compound; space group; functional; unscreened plasma frequency [eV]; r.m.s. Fermi speed [×10⁵ m/s]; ρ·λ [×10⁻¹⁶ Ω m²]; minimum plasma frequency [eV]; max. plasma freq. [eV]; ρλ product along the best axis [×10⁻¹⁶ Ω m²]
zirconium rhodium germanide ZrRh₃Ge₂; P6₃/mmc; r2SCAN; 3.72; 5.29; 19.9; 2.15; 4.29; 15.3
lanthanum copper arsenide LaCu₂As₂; P4/nmm; r2SCAN; 4.16; 8.09; 26.3; 1.07; 5.04; 18.4
Ba-Sr-Ag compound BaSrAg₃; Cmcm; r2SCAN; 3.66; 5.87; 23.1; 3.23; 4.09; 18.6
hafnium chromium boride HfCrB₄; Pbam; r2SCAN; 3.53; 3.92; 16.9; 3.28; 3.88; 14.0